Computed values

DFT-PBEsol run on Sc2MgC (R-3m, rhombohedral) finished: volume of the conventional unit cell (hexagonal axes, 12 atoms) = 225.4 Å³, volume per atom = 18.78 Å³
MACE-MPA-0 (machine-learned potential) run on GaFe2O4 (Imma, orthorhombic) finished: volume of the conventional unit cell (28 atoms) = 317.6 Å³
DFT-PBEsol run on AlBa2LiS4 (P2_1/m, monoclinic) finished: volume of the conventional unit cell (Z = 2) = 385.1 Å³
PET-OMat-S (machine-learned potential) run on TiVB2 (P21/c) finished: volume of the conventional unit cell (Z = 4) = 157.7 Å³
DFT-PBEsol run on Sn4SiGe3 (Cm, monoclinic) finished: volume of the conventional unit cell (16 atoms) = 449.8 Å³
DFT-PBEsol run on ThLi2Br2I4 (C2/m, monoclinic) finished: volume of the conventional unit cell (Z = 2) = 718.1 Å³
MACE-MPA-0 (machine-learned potential) run on Mn2PbSeTe2 (Imm2, orthorhombic) finished: volume of the conventional unit cell (12 atoms) = 412.2 Å³, volume per atom = 34.35 Å³
DFT-PBE run on Cd3Fe2Tb12 (I4/mmm, tetragonal) finished: volume of the conventional unit cell = 933.0 Å³, number of atoms in the cell = 34